Computed values

| Formula | Space group | Case | Theory | Remark | Result |
|---|---|---|---|---|---|
| AsBePSi | I212121 | Si-site vacancy (VSi) | DFT-HSE06 | further charges may be stable | (2+/+) charge transition level above the VBM 0.18 eV; (2+/+) charge transition level below the CBM 1.34 eV; (+/0) charge transition level above the VBM 0.66 eV; donor ionization energy (+/0) 0.87 eV |
| Ba2O16Zr7 | R-3 | native Zr interstitial (Zr_i) | DFT-HSE06 | further charges may be stable | (4+/3+) charge transition level above the VBM 3.76 eV; (4+/3+) charge transition level below the CBM 1.66 eV; (3+/2+) charge transition level above the VBM 4.39 eV; (3+/2+) charge transition level below the CBM 1.04 eV; (2+/+) charge transition level above the VBM 4.52 eV; (2+/+) charge transition level below the CBM 0.90 eV |